When conduction electrons in SnCdCu₂Se₂S₂ (space group Fmm2, no. 42) is calculated with HSE06+SOC, the Seebeck coefficient at 300 K (doping 1e+18 per cm³) is -230 μV/K, the Seebeck coefficient at 300 K (doping 1e+19 per cm³) is -83 μV/K and the Seebeck coefficient at 300 K (doping 1e+20 per cm³) is -24 μV/K.
We ran r2SCAN+U on NpBaNa₂Cl₈ (space group P2/m, no. 10) and found that its band centre from the valence band top (filled shells, Cl 3p) is -1.85 eV.
When GaPtTi (space group P6₃/mmc, no. 194) is calculated with r²SCAN, the largest atomic moment is 0.43 μB, the magnetisation is 0.00 T, the size of the spin polarisation at Fermi level is 0.00 % and the lead of parallel spins over the best other order is -8 meV per magnetic atom.
In experiments on BiPdLa (F-43m), the Young's modulus is 83 GPa (half-Heusler, polycrystal, PEM). We ran r2SCAN0 on half-Heusler BiPdLa and found that its isotropic shear modulus is 38.8 GPa, its isotropic Young's modulus is 100 GPa, its isotropic Poisson's ratio is 0.290, its elastic constant C11 is 142 GPa, its elastic constant C12 is 48.6 GPa and its elastic constant C13 is 48.6 GPa.
We ran r²SCAN on Zn₅Ag₃Ca₂ (space group P-4m2, no. 115) and found that its interband ε2 (0.5 eV) is 133, its interband ε2 (0.75 eV) is 73, its interband ε2 (1 eV) is 39, its interband ε2 (1.25 eV) is 25, its interband ε2 (1.5 eV) is 17 and its interband ε2 (2 eV) is 8.5.
When Tl2Bi2SnS6 (space group P-31m) is calculated with r2SCAN shifted to the HSE06 gap+SOC, the theoretical onset above band gap is 1.10 eV, the onset of direct absorption at 10 per μm is 2.06 eV, the direct absorption at 589 nm is 11 per μm and the efficiency of an ideal solar cell 0.5 μm thick by direct absorption is 4.5 %.
When Pt₁₂FeMn₃ (space group P4/mmm, no. 123) is calculated with r²SCAN, the resistivity times mean free path along worst axis is 10.9 ×10⁻¹⁶ Ω m² and the spin polarisation of current is 25 %.
When C8H4ClN2OTl (space group P21/c) is calculated with r2SCAN+rVV10, the distance to the next valence band is 0.00 eV.
We ran v2-sregTM on AlTaO4 (space group P1) and found that its theoretical smallest direct gap is 3.146 eV.
When Pt₃Cs₂Po₄ (space group Fmmm, no. 69) is calculated with r2SCAN+rVV10, the mean Bader charge (Cs) is 0.77 e, the mean Bader charge (Pt) is -0.56 e and the mean Bader charge (Po) is 0.04 e.
We ran r2SCAN+rVV10 on BiSrSb (space group P2₁/m, no. 11) and found that its quadrupole coupling size (Bi) is 835 MHz, its highest NQR line (Bi) is 139 MHz, its field gradient Vzz (Sb) is -46.5 ×10²¹ V/m², its field gradient's asymmetry (Sb) is 0.02, its quadrupole coupling size (Sb) is 611 MHz and its highest NQR line (Sb) is 183 MHz.
When MgMnPt4Ga2 (space group C2/m) is calculated with r²SCAN, the sizes of spin moments (with spin-orbit coupling, Mn) is 4.00 μB and the net spin moment (with spin-orbit coupling) is 4.32 μB per formula unit.
When PtTiGe (space group P-6m2, no. 187) is calculated with SevenNet-0 (machine-learned potential), the lowest optical phonon at the zone centre (negative if imaginary) is 76.63 cm⁻¹.
When Nb6InSi (space group Pm-3) is calculated with r²SCAN, the interband ε2 (3 eV) is 22 and the interband ε2 (5 eV) is 10.
When Cr₅Si (space group P-3m1, no. 164) is calculated with PBEsol+DMFT, the largest lasting moment of a d shell in the paramagnet is 0.406 μB, the largest instantaneous moment of a d shell is 2.007 μB and the mass enhancement of the quasiparticles is 1.357.
When Re₃La₂B₇ (space group Pcca, no. 54) is calculated with r²SCAN, the unscreened plasma energy of free electrons is 1.46 eV, the least unscreened plasma energy over polarisations is 1.34 eV, the lowest plasmon is 17.66 eV, the sunlight absorbed by an opaque piece is 49 %, the daylight through a 10 nm film is 23 % and the width of hyperbolic range is 0.00 eV.
We ran r2SCAN+rVV10 on Nb₂Cu₃K₃S₈ (space group C2/c, no. 15) and found that its band centre from the valence band top (filled shells, S 3p) is -2.74 eV.
We ran r²SCAN on ordered W₀.₂₅Mo₀.₇₅ (space group P2/m, no. 10) and found that its mean on site force constant (W) is 261 N/m and its mean on site force constant (Mo) is 239 N/m.
We ran r²SCAN on Ca₃Cu₃P₄O₁₆ (space group P2₁/c, no. 14) (remark: without LO-TO splitting) and found that its highest zone-center phonon is 1162 cm⁻¹.
When CoCrVSi (space group F-43m, no. 216) is calculated with r²SCAN, the interband ε2 (0.5 eV) is 1.7, the interband ε2 (0.75 eV) is 12, the interband ε2 (1 eV) is 39, the interband ε2 (1.25 eV) is 41, the interband ε2 (1.5 eV) is 48 and the interband ε2 (2 eV) is 22.
We ran HSE06 on V_K in SnAu₂K₂S₄ (space group P-1, no. 2) (2i site at (0.03, 0.26, 0.08)) (remark: further charges may be stable) and found that its transition level above valence band (0/-1) is 0.32 eV and its transition level below conduction band (0/-1) is 2.34 eV.
When ZnAuSr₂ (space group R3m, no. 160) is calculated with r2SCAN+SOC, the volume is 34.7 Å³ per atom.
When conduction electrons in AlLiNa₂H₆ (space group Fm-3m, no. 225) is calculated with HSE06+SOC, the highest power factor over relaxation time (300 K) is 24 ×10¹⁰ W/(m K² s), the highest power factor over relaxation time (600 K) is 78 ×10¹⁰ W/(m K² s) and the highest power factor over relaxation time (900 K) is 130 ×10¹⁰ W/(m K² s).
We ran SevenNet-l3i5 (machine-learned potential) on Pb2SSe (space group I41/amd) (at 2 GPa) (remark: without LO-TO splitting) and found that its highest zone-center phonon is 172 cm⁻¹.